First-principles data

At the r2SCAN+rVV10 level, Mg₁₀(CN₂)₉Br₂ (No. 164) shows a volume of the unit cell of 463.3 Å³ and a number of atoms in the cell of 39.
According to r²SCAN, BaBi2S4 (Pnma) has a unit cell volume (28 atoms) of 769.4 Å³.
At the PET-MAD-S 1.6 (machine-learned potential) level, Sc6IrTeSe (P-62c) shows a volume of the conventional unit cell (18 atoms) of 379.1 Å³.
According to PET-OMAD-S (machine-learned potential), LaScAl₂ (No. 225) has a volume of the conventional unit cell (Z = 4) of 358.5 Å³ and a volume per atom of 22.41 Å³.
According to r²SCAN, MgFe₂AlN₄ (No. 82) has a unit-cell volume of 177.6 Å³, a number of formula units Z of 2 and a volume per atom of 11.10 Å³.
According to HSE06, RbFeS₂ (No. 15) has a unit cell volume (Z = 4) of 455.6 Å³.
According to MACE-MPA-0 (machine-learned potential), CuGaAl (No. 216) has a volume of the conventional unit cell of 195.5 Å³ and a number of formula units Z of 4.
At the r²SCAN level, GdAl₂ (No. 227) shows a conventional cell volume (Z = 8) of 490.8 Å³ and a volume per atom of 20.45 Å³.
According to r2SCAN+rVV10, AlP₃O₆N₂ (No. 5) has a cell volume (Z = 2) of 301.4 Å³.
At the WC level, TaPtSi (F-43m) shows a conventional cell volume (12 atoms) of 211.8 Å³.
At the PBEsol level, cubic BaZrO₃ shows a cell volume V (Z = 1) of 73.07 Å³.
According to SevenNet-0 (machine-learned potential), Mg₇S₃Te₄ (No. 160) has a cell volume (hexagonal axes) of 1226 Å³, a number of atoms in the cell of 42 and a volume per atom of 29.19 Å³.
At the r²SCAN level, NaAg₃Sc₄S₈ (No. 166) shows a cell volume V (hexagonal axes) of 934.1 Å³, a number of formula units Z of 3 and a volume per atom of 19.46 Å³.
According to PET-OMat-S (machine-learned potential), Sc₄AgZn₂In (No. 166) has a unit cell volume (hexagonal axes) of 487.1 Å³, a number of atoms in the cell of 24 and a volume per atom of 20.30 Å³.
At the HSE06 level, Co₆CuAg (No. 25) (remark: doubtful: the cell isn't fully relaxed) shows a unit-cell volume (Z = 1) of 104.2 Å³.
According to PBE, tetragonal TlS (No. 140) has a unit cell volume (16 atoms) of 449.2 Å³ and a volume per atom of 28.08 Å³.